The (110) surface of TmN (Fm-3m) (ending in TmN over TmN, from the bulk band edges) was studied in hybrid DFT (HSE06) (remark: 4f levels left out), where its surface ionization energy equals 3.65 eV. Ca$_{2}$MgIrO$_{6}$ (C2/m) was studied in DFT (r2SCAN), where its cohesive energy with SOC equals 5.24 eV per atom. germanium telluride (11$\bar{2}$0) [R3m] deposited on zinc orthostannate (010) [Imma] [spinel (110)] was studied in r²SCAN+rVV10 with HSE06 band edges, where its band offset VBM(GeTe) − VBM(Zn$_{2}$SnO$_{4}$) equals 2.88 eV and its band offset CBM(GeTe) − CBM(Zn$_{2}$SnO$_{4}$) equals 0.774 eV. Ge3Se2Te (C2/c) was studied in DFT-PBEsol, where its frequency of the lowest Γ-point optical mode (negative values denote imaginary frequencies) equals -86.07 cm-1. Within HSE06 + spin-orbit coupling, electrons in the conduction band of Ge$_{2}$SiO$_{6}$ (C2/c) is found to have a thermoelectric power (TEP) at 600 K with doping of 1e+18 per cubic centimetre of -492 μV K⁻¹, a thermoelectric power (TEP) at 600 K with doping of 1e+19 per cubic centimetre of -296 μV K⁻¹ and a thermoelectric power (TEP) at 600 K with doping of 1e+20 per cubic centimetre of -123 μV K⁻¹. Within DFT (r2SCAN), TaNiCu$_{2}$ (Pmmn) is found to have an unscreened Drude plasma energy of 4.02 eV, a lowest unscreened intraband plasma energy over electric-field directions of 2.54 eV, a lowest volume plasmon energy E$_{p}$ of 16.00 eV, a solar absorptance α$_{s}$ (opaque) of 44 %, a visible light transmittance of a 10 nm film of 19 % and a width of the photon-energy range with hyperbolic dispersion of 0.00 eV. A neutral missing tellurium atom in Nd$_{5}$BiTe$_{4}$ (Immm) (Te-rich growth conditions) was studied in r²SCAN+rVV10, where its formation enthalpy equals 4.12 eV. Within hybrid DFT (HSE06), GeSi3 (I-42d) is found to have a theoretical minimum direct energy gap of 1.18 eV, a bandgap calculated with spin–orbit coupling (SOC) of 1.06 eV, a density of 3.14 g/cm^3 and a decomposition energy (negative if stable) of 10 meV/atom.